Calculated properties

cubic AgAuSb(110) surface (No. 216), 13.6 Å thin film by hybrid DFT (HSE06) => density of electronic states g(E) within roughly 0.2 eV on either side of the Fermi level 0.345 states/eV per atom
tetragonal Al5AgCo4 (No. 123) by optB88-vdW (remark: doubtful) => density of electronic states g(E) within roughly 0.2 eV on either side of the Fermi level 0.507 states/eV per atom
Mg3Y3RhAgAu (P-6) by DFT (r2SCAN) => density of electronic states g(E) within roughly 0.2 eV on either side of the Fermi level 0.805 states/eV per atom
monoclinic Al2PdPt8(001) surface (No. 12), 17.8 Å thin film by DFT (r2SCAN) => density of electronic states g(E) within roughly 0.2 eV on either side of the Fermi level 0.742 states/eV per atom
monoclinic Mo3WTa(010) surface (No. 8), 6.7 Å thin film by DFT (r2SCAN) => density of electronic states g(E) within roughly 0.2 eV on either side of the Fermi level 0.913 states/eV per atom
tetragonal PtCdBa (No. 129), (001) plane strained biaxially by -1.2% by OFR2 => density of electronic states g(E) within roughly 0.2 eV on either side of the Fermi level 0.318 states/eV per atom
orthorhombic InAgSb2 (No. 25) by optB88-vdW => density of electronic states g(E) within roughly 0.2 eV on either side of the Fermi level 0.509 states/eV per atom, avg. Fermi velocity vF 7.607 10⁵ m/s
Ni2S2ClI (Pmm2) by rev-vdW-DF2 => density of electronic states g(E) within roughly 0.2 eV on either side of the Fermi level 0.699 states/eV per atom
Cr3Si-type AuV3, fixed V3Ga cell by optB88-vdW => density of electronic states g(E) within roughly 0.2 eV on either side of the Fermi level 1.682 states/eV per atom, spin polarisation of the electronic states near the Fermi level 1.20 %, highest spin magnetic moment among all atomic sites 0.097 Bohr magnetons
Ti2GaN (P63/mmc) by DFT (PBEsol) => density of electronic states g(E) within roughly 0.2 eV on either side of the Fermi level 0.409 states/eV per atom
tetragonal Y2La3Mg (No. 123), uniaxially strained by -1.5% along [110] by OFR2 => density of electronic states g(E) within roughly 0.2 eV on either side of the Fermi level 1.481 states/eV per atom, E(ε) − E(0) 0.664 meV atom⁻¹, uniaxial tensile stress (negative in compression) -0.361 GPa
orthorhombic gold diantimonide (AuSb2) (No. 58), fixed PdSb2 cell by LDA (VWN) => density of electronic states g(E) within roughly 0.2 eV on either side of the Fermi level 0.461 states/eV per atom